Calculated properties

r²SCAN run on NaCaHfNbO6 (F-43m) finished: effective mass of electrons = 0.52 m_0
r2SCAN+U run on V3O4F2 (P-1, triclinic) finished: effective mass of electrons = 3.20 m_0
r2SCAN+D3(BJ) run on fcc Ar, ε_biax = +1.6% in the (111) plane finished: effective mass of electrons = 0.57 m_0 [experimental value: unstrained Ar (solid, Fm-3m): electron mass 0.5 m_e (from Wannier series of Xe impurity, impurity exciton spectra)]
MS0 run on HfGeO4 (P21212) finished: effective mass of electrons = 0.44 m_0
r2SCAN+rVV10 run on RbVS3 (Cmc21, orthorhombic) finished: effective mass of electrons = 2.70 m_0
r²SCAN run on inverse perovskite LiSrH3 (Pm-3m, cubic) finished: effective mass of electrons = 0.42 m_0
r²SCAN run on Sr2MnO3 (C2/c, monoclinic) (remark: not the ground state) finished: effective mass of electrons = 0.41 m_0
r2SCAN+rVV10 run on BiClF8 (P-1, triclinic) finished: effective mass of electrons = 2.10 m_0